{"formula": "orthorhombic Ca2SnN2", "sg": "Cmce", "xc": "DFT (r2SCAN)", "permittivity at 633 nm (ε1)": 7.0, "permittivity at 633 nm (ε2)": 1.5}